Calculated properties

At the r2SCAN+U level, Al6CrGeH3O14 in P1, No. 1 shows a net moment per formula unit of 0.00 μB.